With r2SCAN, we obtain for FeNb5 in P4/mmm, No. 123 a mean atomic volume of 17 Å³ per atom. With HSE06, we obtain for As2Ga5PS3 in Pmm2, No. 25 a calculated smallest direct band-gap energy Eg,dir of 2.06 eV and a calculated Eg^SOC of 2.05 eV. With HSE06, we obtain for Br5CsIn4 in I4/mmm, No. 139 a calculated bandgap of 2.2 eV. Calculations on amorphous (Y2O3)0.274(SiO2)0.471(MgO)0.255 with r2SCAN (remark: a learned potential made the glass) yield a calculated energy gap including band tails of 4.550 eV. With r²SCAN+U, we obtain for marinite CoLi2O8S2 an average Li Bader charge of 0.91 e, an average Co Bader charge of 1.53 e, an average S Bader charge of 4.11 e and an average O Bader charge of -1.45 e. Calculations on Hf2IrPd in Cmcm, No. 63 with r2SCAN yield a plasma energy of 3.75 eV, a square root of the mean-square Fermi velocity of 4.28 ×10⁵ m/s, a bulk resistivity × electron mean free path of 16.7 ×10⁻¹⁶ Ω m², a lowest Drude plasma frequency of 2.19 eV, an ωp,max of 4.99 eV and a product of bulk resistivity and mean free path (ρ0λ) along the optimal axis of 9.90 ×10⁻¹⁶ Ω m². Calculations on CHfTiZn in R3m, No. 160 with r2SCAN yield a bulk elastic modulus of 129 GPa. Calculations on AgAuGe2La in I-4m2, No. 119 with PBEsol+SOC yield an electronic density of states near the Fermi level (within about 0.2 eV) of 0.279 states/eV per atom. Calculations on HfFe4Si2 in Pnnm with r2SCAN yield a Fe–Si nearest-neighbor distance of 2.30 Å and a Hf–Si nearest-neighbor distance of 2.79 Å. Calculations on NaSmTe2 in R-3m, No. 166 with r²SCAN+rVV10 yield a mean on-site force constant Φii of Na of 24 N/m, a mean on-site force constant Φii of Sm of 96 N/m and a mean on-site force constant Φii of Te of 76 N/m. Calculations on RbSrMg4 in F-43m with r2SCAN yield a mean atomic volume of 34 Å³ per atom. With r²SCAN with HSE06's shift, we obtain for amorphous Ge20As7Te44Se29 (remark: a learned potential made the glass; this method failed a lab check: Tauc gap, between like materials) a calculated optical band gap Eg from the Tauc plot of 1.005 eV. Calculations on Ba3PbO5 in P-43m with LDA (remark: doubtful) yield a direction-averaged hole mass mh (harmonic mean) of 0.889 mₑ. Calculations on Mn2C in P-31m with r2SCAN yield a CIELAB lightness L* of 75, an a* of 2, a b* value of 2 and a C* value in CIELAB color space of 3. Calculations on substitutional Pt on the Ru site (Pt_Ru) in Al3Ru2 in I4/mmm, No. 139 (1 in 10) with r2SCAN yield an electronic density of states near the Fermi level (within about 0.4 eV) of 0.214 states/eV per atom. Calculations on a S self-interstitial (S_i) in strontium thioaluminate in Fddd, No. 70 with r²SCAN with HSE06 band edges yield a 300 K emission peak width (FWHM) for capture of a CBM electron by the -1 charge state of 0.51 eV.